Simulation summary

## NbIrS4 (Pmn21)
r2SCAN+SOC results
remark: The undoped crystal's own electrons and holes change the coefficient by 10 μV/K or more up to 10¹⁸ per cm³ at 300 K, up to 10²⁰ at 600 K and up to 10²⁰ at 900 K, and the second set's often at heavier doping and lower temperature too. Those values, of which some even have their sign reversed, hang on the gap, and on giving electrons and holes the same relaxation time. r2SCAN usually makes a gap too narrow. HSE06 gives these bands a gap of 0.85 eV
undoped thermopower at 300 K with ∇T along a: -449 uV/K
undoped thermopower at 600 K with ∇T along a: -292 uV/K
undoped thermopower at 900 K with ∇T along a: -236 uV/K
intrinsic Seebeck coefficient along the b axis at 300 K: 474 uV/K
intrinsic Seebeck coefficient along the b axis at 600 K: 304 uV/K
intrinsic Seebeck coefficient along the b axis at 900 K: 221 uV/K

## Ca1 Cu1 O8 P2 Sr1(01-1) slab (P-1, no. 2), outermost layer O, subsurface O and CuO2
r²SCAN results
surface energy per unit area: 0.57 J/m²

## Mn1 O6 Sb1 Zn2 (P1, no. 1)
r2SCAN+U results
ΔE to next VB (same spin): 0.35 eV

## H8 O8 Sn1 Sr2(001) slab (P21/c, no. 14), outermost layer a half-occupied layer of O4H2, subsurface 2 H
r²SCAN results
E − E_VBM of occupied surface states: 0.27 eV
onset of empty surface states below the bulk CB edge: 0.26 eV
tensile surface stress τ averaged over in-plane directions: 0.2 N/m